Computed values

- tetragonal ZnBe4Se5 (space group No. 82): DFT-r2SCAN magnetic moment 0.00 μB/formula unit
- hexagonal Ca3Lu2Ge3 (space group No. 193): DFT-r2SCAN magnetic moment 0.00 μB/formula unit
- La3Pt2 (space group Pm-3m): r2SCAN+rVV10 total spin moment per formula unit 0.00 μB
- SrLaSi4 (space group I-4m2): DFT-r2SCAN total spin moment per formula unit 0.00 μB
- Y2Ge3N4 (space group Imm2): DFT-r2SCAN magnetic moment 0.00 μB per formula unit
- orthorhombic Pt31HfS32 (space group No. 44): DFT-r2SCAN magnetic moment per formula unit 0.00 μB
- Hf5Pd14 (space group P4/m): DFT-r2SCAN total spin moment 0.00 μB per formula unit
- rhombohedral La2CoCrO6 (space group No. 148): r2SCAN+U M_tot 3.0 μB per formula unit
- triclinic CuMn2AlO6 (space group No. 2): r2SCAN+U (remark: the magnetic order is undecided) net moment per formula unit 0.00 μB
- chalcocyanite (copper sulfate): B3LYP (remark: in its own antiferromagnetic order) magnetic moment 0.00 μB/formula unit
- L10 CoNi (space group No. 123): DFT-r2SCAN total magnetic moment 2.58 μB/formula unit
- Heusler Ni2MnSn (space group No. 225): B3LYP magnetic moment 4.33 μB per formula unit
- Be2BPN4 (space group I-42m): DFT-r2SCAN M_tot 0.00 μB per formula unit
- FeCo2NiB2 (space group Cm): BLYP (remark: another spin order may be lower) total spin moment per formula unit 3.75 μB
- BaCuO2 (space group Pnma): DFT-HSE06 magnetic moment 0.00 μB per formula unit
- orthorhombic CsCuAuNbTe4 (space group No. 33): r2SCAN+rVV10 magnetic moment 0.00 μB per formula unit
- FeRuZn6 (space group Cmcm): DFT (LDA) (remark: not the ground state) total spin moment 1.88 μB per formula unit
- monoclinic RuV2O6 (space group No. 14): DFT-r2SCAN magnetic moment 0.01 μB per formula unit
- tetragonal Fr2KYCl6 (space group No. 87): r2SCAN0 net magnetic moment 0.00 μB per formula unit
- tetragonal MgHf3N4 (space group No. 139): DFT-r2SCAN total magnetic moment per formula unit 0.00 μB
- monoclinic CsAu5Si2P8 (space group No. 6): DFT-r2SCAN total magnetic moment 0.00 μB/formula unit
- rhombohedral Bi2Se2S (space group No. 166): r2SCAN+rVV10 magnetic moment per formula unit 0.00 μB
- tetragonal Li2MnSnSe4 (space group No. 82): DFT-r2SCAN magnetic moment per formula unit 0.00 μB
- monoclinic TbDyC4 (space group No. 12): DFT-r2SCAN (remark: 4f moments left out) net magnetic moment 0.00 μB/formula unit
- hexagonal Co10CuPd (space group No. 187): optB88-vdW (remark: another spin order may be lower) total magnetic moment per formula unit 15.76 μB
- Lu2Co2O3Se2 (space group I4/mmm): TM (remark: not the ground state) net magnetic moment 4.86 μB per formula unit
- cubic Am2Ta2O7 (space group No. 227): DFT-r2SCAN magnetic moment per formula unit 14.00 μB
- tetragonal Ag4RhNi (space group No. 97): DFT-PBEsol (remark: another spin order may be lower) net magnetic moment 0.98 μB per formula unit
- triclinic LiMnCu2F7 (space group No. 2): DFT-r2SCAN total spin moment 0.00 μB/formula unit
- cubic Ba2BiNbO6 (space group No. 225): DFT-r2SCAN net magnetic moment 0.00 μB/formula unit
- KMnFeF7 (space group C2/c): r2SCAN+U total magnetic moment 0.00 μB per formula unit
- Ge2TeS (space group R3m): r2SCAN+rVV10 total magnetic moment per formula unit 0.00 μ_B